r2SCAN gives BeZnSi2P4 in C2 a total spin moment per formula unit of 0.00 μB.
r2SCAN gives AgMg2GaTe4 in I-42m a total spin moment per formula unit of 0.00 μB.